Calculated properties

1. cubic RuIrP (F-43m): r2SCAN flat-surface solar absorptance 28 %, −Re(ε)/Im(ε) at a wavelength of 633 nm 1.34, reflectance at 633 nm 68 %, daylight transmittance at a film thickness of 10 nm 47 %, polarization contrast in reflectance at 633 nm 0 points
2. cubic TaSe2 (Fd-3m): r2SCAN flat-surface solar absorptance 58 %, daylight transmittance at a film thickness of 200 nm 0.0 %, reflectance at 633 nm 33 %, −Re(ε)/Im(ε) at a wavelength of 633 nm 0.00, polarization contrast in reflectance at 633 nm 0 points
3. Cr3Si-type Nb3Pt: r2SCAN flat-surface solar absorptance 32 %, −Re(ε)/Im(ε) at a wavelength of 633 nm 0.13, reflectance at 633 nm 64 %, daylight transmittance at a film thickness of 10 nm 10 %
4. tetragonal NbMoSi4 (P4/mmm): r2SCAN+rVV10 flat-surface solar absorptance 52 %, −Re(ε)/Im(ε) at a wavelength of 1550 nm 0.15, reflectance at 1550 nm 61 %, polarization contrast in reflectance at 1550 nm 1 points
5. MoSi2-type Zr2Cu: r2SCAN flat-surface solar absorptance 38 %, ωp,mid/ωp,max (principal values) 1
6. tetragonal TaNbS (P4/nmm): r2SCAN flat-surface solar absorptance 41 %, daylight transmittance at a film thickness of 200 nm 0.0 %, reflectance at 633 nm 56 %, −Re(ε)/Im(ε) at a wavelength of 633 nm 0.18, polarization contrast in reflectance at 633 nm 13 points
7. monoclinic HfTa15O35 (Pm): r2SCAN flat-surface solar absorptance 84 %, −Re(ε)/Im(ε) at a wavelength of 633 nm 0.00, reflectance at 633 nm 17 %, daylight transmittance at a film thickness of 10 nm 84 %, polarization contrast in reflectance at 633 nm 2 points, ωp,mid/ωp,max (principal values) 0.90
8. orthorhombic PtCu4Zn2 (Immm): r2SCAN flat-surface solar absorptance 24 %, −Re(ε)/Im(ε) at a wavelength of 800 nm 2.38, reflectance at 800 nm 86 %, daylight transmittance at a film thickness of 10 nm 36 %, polarization contrast in reflectance at 800 nm 8 points, ωp,mid/ωp,max (principal values) 0.92
9. tetragonal Sc2MgGa2 (P4/mbm): r2SCAN flat-surface solar absorptance 42 %, −Re(ε)/Im(ε) at a wavelength of 250 nm 0.05, reflectance at 250 nm 45 %, daylight transmittance at a film thickness of 10 nm 34 %, polarization contrast in reflectance at 250 nm 1 points
10. tetragonal YZn2Ge2 (I4/mmm): r2SCAN flat-surface solar absorptance 38 %, −Re(ε)/Im(ε) at a wavelength of 800 nm 0.16, reflectance at 800 nm 56 %, daylight transmittance at a film thickness of 10 nm 20 %, polarization contrast in reflectance at 800 nm 31 points
11. Li2SnBi (P4/mmm): r2SCAN+rVV10 flat-surface solar absorptance 16 %, −Re(ε)/Im(ε) at a wavelength of 633 nm 5.61, reflectance at 633 nm 89 %, polarization contrast in reflectance at 633 nm 16 points, ωp,mid/ωp,max (principal values) 1
12. tetragonal TaNbW (I4mm): r2SCAN flat-surface solar absorptance 35 %, daylight transmittance at a film thickness of 200 nm 0.0 %, reflectance at 633 nm 55 %, −Re(ε)/Im(ε) at a wavelength of 633 nm 0.01, polarization contrast in reflectance at 633 nm 0 points
13. SrPd2Al2 (I4/mmm): r2SCAN flat-surface solar absorptance 23 %, −Re(ε)/Im(ε) at a wavelength of 633 nm 2.10, reflectance at 633 nm 83 %, daylight transmittance at a film thickness of 10 nm 44 %, polarization contrast in reflectance at 633 nm 6 points, ωp,mid/ωp,max (principal values) 1
14. hexagonal BaGe2 (P6/mmm): r2SCAN flat-surface solar absorptance 47 %, −Re(ε)/Im(ε) at a wavelength of 555 nm 0.00, reflectance at 555 nm 41 %, polarization contrast in reflectance at 555 nm 31 points, ωp,mid/ωp,max (principal values) 1
15. hexagonal CsSn5 (P6/mmm): r2SCAN+rVV10 flat-surface solar absorptance 32 %, −Re(ε)/Im(ε) at a wavelength of 633 nm 1.43, reflectance at 633 nm 68 %, daylight transmittance at a film thickness of 10 nm 45 %, polarization contrast in reflectance at 633 nm 52 points, ωp,mid/ωp,max (principal values) 1
16. tetragonal Ca2Al7Si (P4mm): r2SCAN flat-surface solar absorptance 39 %, −Re(ε)/Im(ε) at a wavelength of 532 nm 0.07, reflectance at 532 nm 61 %, daylight transmittance at a film thickness of 10 nm 14 %, polarization contrast in reflectance at 532 nm 1 points
17. Na5BaHg2 (P4/mmm): r2SCAN+rVV10 flat-surface solar absorptance 19 %, −Re(ε)/Im(ε) at a wavelength of 555 nm 2.81, reflectance at 555 nm 81 %, daylight transmittance at a film thickness of 10 nm 61 %, polarization contrast in reflectance at 555 nm 6 points, ωp,mid/ωp,max (principal values) 1
18. tetragonal BaZnSb2 (I4/mmm): r2SCAN+rVV10 flat-surface solar absorptance 54 %, −Re(ε)/Im(ε) at a wavelength of 555 nm 0.00, reflectance at 555 nm 27 %, daylight transmittance at a film thickness of 10 nm 51 %, polarization contrast in reflectance at 555 nm 12 points
19. orthorhombic AuGa (Pnma): r2SCAN flat-surface solar absorptance 27 %, −Re(ε)/Im(ε) at a wavelength of 633 nm 0.63, reflectance at 633 nm 74 %, daylight transmittance at a film thickness of 10 nm 13 %, polarization contrast in reflectance at 633 nm 10 points, mean imaginary relative permittivity ε″ due to interband transitions in the 800–2500 nm range 47.1
20. SrCaTl4In2 (I4/mmm): r2SCAN flat-surface solar absorptance 16 %, −Re(ε)/Im(ε) at a wavelength of 532 nm 2.29, reflectance at 532 nm 83 %, daylight transmittance at a film thickness of 10 nm 32 %, polarization contrast in reflectance at 532 nm 1 points
21. tetragonal ordered Mg0.5Zn0.5P (P4/mmm): r2SCAN flat-surface solar absorptance 29 %, −Re(ε)/Im(ε) at a wavelength of 532 nm 0.66, reflectance at 532 nm 53 %, daylight transmittance at a film thickness of 10 nm 53 %
22. RbIrO3 (Cmcm), wavelength: 633, thickness: 10: r2SCAN flat-surface solar absorptance 69 %, daylight transmittance at a film thickness of 10 nm 68 %, polarization contrast in reflectance at 633 nm 9 points
23. BaGe6 (Cmcm): r2SCAN flat-surface solar absorptance 46 %, −Re(ε)/Im(ε) at a wavelength of 555 nm 0.00, reflectance at 555 nm 53 %, daylight transmittance at a film thickness of 10 nm 17 %, polarization contrast in reflectance at 555 nm 10 points, ωp,mid/ωp,max (principal values) 0.25
24. hexagonal YPt2B (P6222): r2SCAN flat-surface solar absorptance 47 %, −Re(ε)/Im(ε) at a wavelength of 633 nm 0.00, reflectance at 633 nm 51 %, daylight transmittance at a film thickness of 10 nm 26 %, polarization contrast in reflectance at 633 nm 1 points, ωp,mid/ωp,max (principal values) 0.59
25. LuYRh4 (F-43m): r2SCAN+rVV10 flat-surface solar absorptance 33 %, −Re(ε)/Im(ε) at a wavelength of 633 nm 0.49, reflectance at 633 nm 68 %, daylight transmittance at a film thickness of 10 nm 19 %, polarization contrast in reflectance at 633 nm 0 points, mean imaginary relative permittivity ε″ due to interband transitions in the 800–2500 nm range 60.8
26. Ti2PTe2 (R-3m): r2SCAN flat-surface solar absorptance 54 %, daylight transmittance at a film thickness of 200 nm 0.0 %, ωp,mid/ωp,max (principal values) 1, reflectance at 555 nm 45 %, −Re(ε)/Im(ε) at a wavelength of 555 nm 0.00, polarization contrast in reflectance at 555 nm 4 points
27. monoclinic Zr2Se2S (C2/m): r2SCAN flat-surface solar absorptance 55 %, −Re(ε)/Im(ε) at a wavelength of 633 nm 0.00, reflectance at 633 nm 30 %, VLT of a 10 nm film 65 %
28. Mg6PdCu2 (I4/mmm): r2SCAN flat-surface solar absorptance 22 %, −Re(ε)/Im(ε) at a wavelength of 633 nm 0.94, reflectance at 633 nm 76 %, daylight transmittance at a film thickness of 10 nm 22 %
29. orthorhombic SrCaInN (Cmcm): r2SCAN+rVV10 flat-surface solar absorptance 56 %, −Re(ε)/Im(ε) at a wavelength of 1064 nm 0.02, reflectance at 1064 nm 48 %, daylight transmittance at a film thickness of 10 nm 38 %, polarization contrast in reflectance at 1064 nm 66 points, ωp,mid/ωp,max (principal values) 0.81
30. rhombohedral Li2NiSi (R-3m): r2SCAN flat-surface solar absorptance 40 %, −Re(ε)/Im(ε) at a wavelength of 633 nm 0.56, reflectance at 633 nm 54 %, daylight transmittance at a film thickness of 10 nm 49 %, polarization contrast in reflectance at 633 nm 25 points, mean imaginary relative permittivity ε″ due to interband transitions in the 800–2500 nm range 26.1
31. cubic perovskite PbMoO3 (Pm-3m): r2SCAN flat-surface solar absorptance 60 %, daylight transmittance at a film thickness of 200 nm 0.0 %
32. orthorhombic CaAu (Cmcm): r2SCAN flat-surface solar absorptance 39 %, −Re(ε)/Im(ε) at a wavelength of 633 nm 0.86, reflectance at 633 nm 62 %, daylight transmittance at a film thickness of 10 nm 52 %, polarization contrast in reflectance at 633 nm 23 points, ωp,mid/ωp,max (principal values) 0.74